{"compound": "F₃OPa", "space_group": "R32, #155", "method": "r2SCAN+rVV10", "unit cell volume (hexagonal axes, 45 atoms) [Å³]": 1009}
{"compound": "HfMn₂V", "space_group": "Fm3̄m, #225", "method": "r2SCAN meta-GGA", "unit cell volume (Z = 4) [Å³]": 249.9}
{"compound": "Ag₃Se₄TiTl", "space_group": "P4̄3m, #215", "method": "r2SCAN+rVV10", "unit cell volume (Z = 1) [Å³]": 253.3}
{"compound": "GaSn", "space_group": "Pm-3m", "method": "r2SCAN meta-GGA", "unit cell volume [Å³]": 45.66, "number of atoms in the cell": 2}